Calculated properties

[DFT-LDA] SnSSe (space group C2/m, #12): volume of the conventional unit cell = 285.0 Å³, number of formula units Z = 4
[PET-MAD-S 1.6 (machine-learned potential)] Ba4PbAt4 (space group C2/m, #12): volume of the conventional unit cell = 948.2 Å³, number of atoms in the cell = 18, volume per atom = 52.68 Å³
[DFT (PBEsol)] YAl3O6 (space group R-3): volume of the conventional unit cell (hexagonal axes, 30 atoms) = 315.1 Å³
[SevenNet-l3i5 (machine-learned potential)] HfSi (space group P63/mmc, #194): volume of the conventional unit cell = 96.78 Å³, number of atoms in the cell = 4
[r2SCAN meta-GGA] cubic perovskite BaVO3: volume of the conventional unit cell = 60.95 Å³, number of formula units Z = 1
[r2SCAN meta-GGA] Ag3RuO4 (space group P-1, #2): volume of the conventional unit cell (Z = 2) = 216.6 Å³
[LAK] ordered AlAs0.75Sb0.25 (space group Pmm2, #25): volume of the conventional unit cell = 201.7 Å³, number of atoms in the cell = 8, volume per atom = 25.22 Å³
[AM05] CoB (space group Pnma): volume of the conventional unit cell = 59.92 Å³, number of atoms in the cell = 8
[r2SCAN+U+rVV10] CoWO3(SeO4) (space group Pmn21, #31): volume of the conventional unit cell = 1014 Å³, number of formula units Z = 8
[r2SCAN meta-GGA] Cs3LaOBr4 (space group Cmmm, #65): volume of the conventional unit cell (Z = 8) = 2645 Å³
[DFT (PBE)] TiCrC2 (space group R-3m, #166): volume of the conventional unit cell (hexagonal axes) = 110.5 Å³, number of formula units Z = 3
[r2SCAN meta-GGA] SnSi4C5 (space group I-4m2): volume of the conventional unit cell = 226.8 Å³, number of formula units Z = 2
[r2SCAN+D4] KMgSb (space group P4/nmm, #129): volume of the conventional unit cell (6 atoms) = 189.4 Å³
[PET-OMAD-S (machine-learned potential)] Pb4C3Ge (space group Cm, #8): volume of the conventional unit cell (Z = 2) = 322.1 Å³
[DFT (PBEsol)] KCuC2 (space group C2/m, #12) (remark: doubtful: it relaxed to a cell whose proportions differ from the given one's by over 8%): volume of the conventional unit cell (8 atoms) = 175.2 Å³
[r2SCAN+rVV10] TlBiO2 (space group P2/c): volume of the conventional unit cell (8 atoms) = 159.5 Å³
[MACE-MPA-0 (machine-learned potential)] HgMg3S3Te (space group P3m1, #156): volume of the conventional unit cell = 215.3 Å³, number of formula units Z = 1
[r2SCAN+U+rVV10] VWCl5 (space group C2/m): volume of the conventional unit cell (Z = 4) = 642.3 Å³, volume per atom = 22.94 Å³
[r2SCAN+rVV10] γ-SeO2: volume of the conventional unit cell (24 atoms) = 333.6 Å³
[DFT (PBEsol)] NaSrAs (space group P-62m, #189): volume of the conventional unit cell = 238.5 Å³, number of atoms in the cell = 9
[DFT-LDA] ordered PdAl0.75In1.25 (space group P-43m, #215): volume of the conventional unit cell (12 atoms) = 230.7 Å³
[MACE-MPA-0+D3(BJ) (machine-learned potential)] AgZnHgI5 (space group P1, #1): volume of the conventional unit cell = 303.9 Å³, number of formula units Z = 1
[MACE-MPA-0 (machine-learned potential)] Mg4SSeTe2 (space group R3m): volume of the conventional unit cell (hexagonal axes) = 711.7 Å³, number of formula units Z = 3
[r2SCAN+D3(BJ)] CsCuC2 (space group P42/mmc, #131): volume of the conventional unit cell (8 atoms) = 220.4 Å³, volume per atom = 27.55 Å³
[DFT (PBE)] Ag2CoPb (space group Fm-3m, #225) (remark: not the ground state): volume of the conventional unit cell = 302.5 Å³, number of atoms in the cell = 16, volume per atom = 18.91 Å³
[MACE-MPA-0 (machine-learned potential)] RbLiCd3O4 (space group Cm, #8): volume of the conventional unit cell (18 atoms) = 295.6 Å³
[r2SCAN meta-GGA] Nb3V3Fe2 (space group C2/m, #12): volume of the conventional unit cell (Z = 2) = 226.5 Å³, volume per atom = 14.15 Å³
[r2SCAN meta-GGA] Ca4ZnO5 (space group I4, #79): volume of the conventional unit cell (20 atoms) = 260.0 Å³
[WC] In3P2Sb (space group I-4m2, #119): volume of the conventional unit cell = 343.8 Å³, number of atoms in the cell = 12, volume per atom = 28.65 Å³
[r2SCAN meta-GGA] NaHClBr (space group Cm, #8): volume of the conventional unit cell = 205.6 Å³, number of atoms in the cell = 8
[EAM (force field)] Ta2W2Mo3 (space group C2/m, #12): volume of the conventional unit cell (14 atoms) = 228.2 Å³, volume per atom = 16.30 Å³
[PW91] In3Ga5N8 (space group Pm, #6): volume of the conventional unit cell = 215.3 Å³, number of formula units Z = 1, volume per atom = 13.46 Å³